Calculated properties

[r²SCAN+rVV10] PdSeTe2Y4 (P2/m): unscreened plasma energy of free electrons = 2.71 eV, least unscreened plasma energy over polarisations = 2.29 eV, lowest plasmon = 14.94 eV, sunlight absorbed by an opaque piece = 58 %, daylight through a 10 nm film = 58 %, width of hyperbolic range = 0.00 eV
[r2SCAN] YScO3 (P63cm): largest shear thickness coupling k2 = 0.1 %, largest clamped film e31f = 0.14 C/m², largest harvesting figure = 0.1 GPa
[MACE-MPA-0 (machine-learned potential)] CrS (P63/mmc) (remark: not the ground state): lowest optical phonon at the zone centre (negative if imaginary) = 91.67 cm⁻¹
[r²SCAN+rVV10] HgAu2SiSe3S (Cm): density = 7.67 g/cm³, energy above competing phases = 136 meV/atom, cohesive energy = 3.23 eV/atom
[r2SCAN] SrGe2O5 (C2/c), (011) surface, ending in O over O, O and SrO: surface energy = 1.05 J/m2
[PBEsol] LuZr3 intermetallic (Pmm2): lowest optical phonon at the zone centre (negative if imaginary) = 74.15 cm⁻¹, electron-phonon coupling constant λ = 0.397, electrons' mean free path at 300 K = 5.346 nm
[HSE06] silver iron oxide Ag3FeO4 (I-42m): computed gap of one spin = 2.13 eV
[HSE06] niobium platinum telluride Nb2PtTe6 (C2/m): computed band gap with spin-orbit coupling = 0.00 eV
[r²SCAN+rVV10] SeTe3Ti2 (Pm): unscreened plasma energy of free electrons = 1.94 eV, least unscreened plasma energy over polarisations = 0.79 eV, lowest plasmon = 18.08 eV, sunlight absorbed by an opaque piece = 55 %, daylight through a 10 nm film = 46 %, width of hyperbolic range = 0.10 eV
[r2SCAN] GeO4Tc (P21/c), (111) surface plane: surface energy = 1.42 J/m2
[HSE06] LuPt7 intermetallic (Fm-3m) (remark: doubtful): density of states within about 0.2 eV of the Fermi level = 0.765 states/eV per atom
[r²SCAN+rVV10] Pnma YF3(010) on P63/mmc BN(0001): work of separation = 0.27 J/m², shortest distance across = 2.82 Å, interface dipole = 0.15 eV
[HSE06] As2BaO8Ru (P-3): computed least direct gap = 1.93 eV
[r2SCAN] yttrium rhodium nickel boride YRh2NiB (P4/mmm), uniaxial strain ∥ [100]: -2%: density of states within about 0.2 eV of the Fermi level = 0.066 states/eV per atom, energy relative to the unstrained cell = 5.292 meV/atom, uniaxial stress, positive in tension = -6.167 GPa
[r²SCAN+U] CrO7P2Rb (P21/c): electron density of states mass = 5.9 m_e, effective density of conduction states at 300 K = 3.6e+20 per cm³, distance to the next conduction band of its spin = 0.00 eV, hole mass = 9.0 m_e, hole density of states mass = 13 m_e, effective density of valence states at 300 K = 1.2e+21 per cm³
[PET-OMAD-S+D3(BJ) (machine-learned potential)] CuGaHg2STe3 (Cm): volume = 27.0 Å³/atom
[r2SCAN] Zr3NiPt2Al3 intermetallic (P-62m): nearest neighbours (Ni–Al) = 2.47 Å, nearest neighbours (Pt–Al) = 2.73 Å, nearest neighbours (Zr–Pt) = 2.80 Å
[r2SCAN] Ag2B2S3Se (P1), 40% unlike-species pairs, P1 ordering: volume = 16.8 Å³/atom
[r2SCAN] Pd2CuGa8 intermetallic (C2/m): plasma frequency = 5.22 eV, rms Fermi velocity = 8.63 ×10⁵ m/s, resistivity times mean free path = 16.6 ×10⁻¹⁶ Ω m², lowest plasma frequency = 4.11 eV, highest plasma frequency = 6.08 eV, resistivity times mean free path along best axis = 12.8 ×10⁻¹⁶ Ω m²
[r2SCAN] TiAgGa2 intermetallic (P4/mmm), cell parameters taken from ZrAgGa2: mean distance to the nearest neighbour = 2.886 Å, mean distance from the Ti site to its 12 nearest neighbours = 2.917 Å
[r2SCAN] barium manganese iron arsenide BaMnFeAs2 (I-4m2): volume = 22.4 Å³/atom
[r2SCAN] Ni/β-Ga2O3(010) contact: interface energy = 2.38 J/m²
[r²SCAN+U+rVV10] manganese gallium chloride MnGa2Cl8 (Pc): volume = 25.5 Å³/atom
[r²SCAN+U shifted to the HSE06 gap] F12Fe2Li3Na3 fluoride garnet: refractive index at long wavelengths = 1.43, electronic permittivity = 2.04, refractive index at 589 nm = 1.44, Abbe number = 54, onset of direct absorption at 1 per μm = 5.44 eV, computed onset above band gap = 0.02 eV
[r²SCAN+rVV10 with HSE06 band edges] silver beryllium tin selenide Ag2BeSnSe4 (I-4), lithium substituting for beryllium, under the most favorable growth conditions for the defect: formation energy with Fermi level at valence band top (charge 0) = 0.96 eV, formation energy with Fermi level at valence band top (charge -1) = 1.02 eV
[r²SCAN+rVV10] AtLuS (Pmmn): hole density of states mass = 0.66 m_e, effective density of valence states at 300 K = 1.3e+19 per cm³, distance to the next valence band = 0.38 eV
[r²SCAN+rVV10] lithium thallium uranium sulfide LiTl3U2S6 (C2/m): largest spin moment within a sphere = 1.91 μB
[MACE-MPA-0 (machine-learned potential)] Cd5MgS3Te3 (P3m1): bulk modulus = 40 GPa
[r²SCAN+rVV10] Cu2MgSiS4(010) (Pmn21)/ZrO2(101) (P42/nmc): work of separation = 0.86 J/m², shortest distance across = 2.04 Å, interface dipole = 0.95 eV
[SCAN+rVV10] LuAl (Pm-3m), -0.8% uniaxial strain along [001]: volume = 20.6 Å³/atom
[r²SCANh] aluminum chloride AlCl3 (C2/m): computed band gap = 6.78 eV
[r2SCAN] VZn2Ga intermetallic (P4/mmm): lattice constant a = 3.755 Å, lattice constant c = 3.883 Å, density = 7.626 g/cm³, mean distance to the nearest neighbour = 2.655 Å